First-principles data

1. MnPt7 (Cmmm), -0.75% biaxial strain in the (001) plane: PBEsol net magnetic moment μ 0.53 μB/atom
2. Br₃Cl₃Ti₂ (Pm, #6): r2SCAN+U+rVV10 net magnetic moment μ 0.00 μB/atom
3. Sr4InN (Cmcm): r2SCAN+rVV10 net magnetic moment μ 0.02 μB/atom
4. CrAg3S4 (P-43m), on the lattice of CrAg3Se4: PBEsol net magnetic moment μ 0.14 μB/atom
5. Br₂Cl₂Li₂Mn (Cmmm, #65), superlattice, 1/1 stacking: HISS net magnetic moment μ 0.71 μB/atom
6. GeIn₂N₄Zn (Pc, #7): r²SCAN net magnetic moment μ 0.00 μB/atom
7. Hf2WO7 (P4/nmm): r2SCAN+rVV10 net magnetic moment μ 0.00 μB/atom
8. KPtSn (Pnma): r²SCAN net magnetic moment μ 0.00 μB/atom
9. TlCoCl3 (P63/mmc), -1.6% biaxial strain in the (10-10) plane: r²SCAN net magnetic moment μ 0.60 μB/atom
10. Hf2VAl (P4/mmm): r²SCAN net magnetic moment μ 0.46 μB/atom
11. Cs₂O₁₂Ru₃U (R3̄m, #166): r²SCAN net magnetic moment μ 0.00 μB/atom
12. Cu2CrBr6 (R-3), on the lattice of Cu2MoBr6: rVV10+SOC net magnetic moment μ 0.23 μB/atom
13. InNi₂Sc₂ (Cmmm, #65): r²SCAN net magnetic moment μ 0.00 μB/atom
14. Ca₂O₆TiW (P2₁/c, #14): r2SCAN+U net magnetic moment μ 0.00 μB/atom
15. Al₂C₉OSi₈ (P2₁, #4): r2SCAN+rVV10 net magnetic moment μ 0.00 μB/atom
16. RuZn₃, (100)-oriented film, around 7 angstroms thick, outermost zinc swapped out for silver: HSE06 net magnetic moment μ 0.28 μB/atom